Computed values

Within PET-OMat-S (machine-learned potential), L12 TiZn3 (space group Pm-3m) is found to have a lowest optical phonon at the zone centre (negative if imaginary) of 141.1 cm⁻¹. GaYN2 (space group No. 115) was studied in PET-OMat-S (machine-learned potential), where its lowest optical phonon at the zone centre (negative if imaginary) equals 160.7 cm⁻¹, its mean lattice thermal conductivity at 300 K equals 22.74 W/(m K), its lattice thermal conductivity across the c axis at 300 K equals 27.24 W/(m K), its lattice thermal conductivity along the c axis at 300 K equals 13.73 W/(m K) and its mean lattice thermal conductivity at 300 K with a single isotope of each element equals 22.98 W/(m K). BaCaTi2O6 (space group No. 63) was studied in rigid-ion Morse (force field) (remark: doubtful), where its lowest optical phonon at the zone centre (negative if imaginary) equals 88.03 cm⁻¹. InGa2PAs2 (space group I-4m2) was studied in MACE-MPA-0 (machine-learned potential), where its lowest optical phonon at the zone centre (negative if imaginary) equals 60.71 cm⁻¹.